According to MACE-MPA-0 (machine-learned potential), BaSnSO$_6$ (space group No. 216) has a unit cell volume (36 atoms) of 463.9 Å³.
According to r²SCAN, V$_3$CrMn (space group No. 63) has a volume of the unit cell (Z = 4) of 250.2 Å³ and a volume per atom of 12.51 Å³.
According to r²SCAN, Pd<sub>3</sub>DyCa<sub>2</sub> (space group Cmmm) has a unit-cell volume (Z = 4) of 516.2 Å³.
At the r2SCAN+D3(BJ) level, Ga4SeS3 (space group Pm) shows a unit cell volume (8 atoms) of 178.4 Å³.
At the PET-OMat-S (machine-learned potential) level, Cu$_2$GeSSe$_2$ (space group No. 36) shows a volume of the conventional unit cell of 504.9 Å³ and a number of atoms in the cell of 24.
At the r2SCAN+rVV10 level, Se$_8$S (space group No. 5) shows a volume of the conventional unit cell (Z = 6) of 1436 Å³.
At the r²SCAN level, Sr2LuFeO6 (space group Fm-3m) shows a unit cell volume of 507.4 Å³ and a number of formula units Z of 4.
At the LDA level, FeGa (space group No. 221) shows a volume of the conventional unit cell (2 atoms) of 22.80 Å³.
According to HSE06, K2SnTeO6 (space group R3) has a conventional cell volume (hexagonal axes, Z = 3) of 466.2 Å³ and a volume per atom of 15.54 Å³.
According to r2SCAN+U, K2Fe(AsO4)2 (space group P-3) has a unit-cell volume of 202.9 Å³ and a number of formula units Z of 1.
At the PBEsol level, AgAsSe (space group Pnma) shows a unit-cell volume (Z = 4) of 298.9 Å³.
At the r²SCAN level, Nb5Te (space group Cmmm) shows a cell volume of 222.0 Å³ and a number of atoms in the cell of 12.
At the r2SCAN+D3(BJ) level, PtSSe (space group No. 8) shows a volume of the conventional unit cell of 361.8 Å³, a number of atoms in the cell of 18 and a volume per atom of 20.10 Å³.
According to r²SCAN, Sr$_2$Ni$_{12}$P$_7$ (space group No. 174) has a unit-cell volume (Z = 1) of 267.3 Å³.
According to GFN1-xTB (tight binding), Al5GaP5As (space group Pmm2) has a unit cell volume of 259.1 Å³ and a number of atoms in the cell of 12.
According to PBE, Ir$_2$PtNiSi$_4$ (space group No. 6) has a conventional cell volume of 113.6 Å³ and a number of atoms in the cell of 8.